triclinic Mn₇Zr₅ (P1̄, no. 2) | DFT (r2SCAN) | states at the Fermi level 0.87 per eV per atom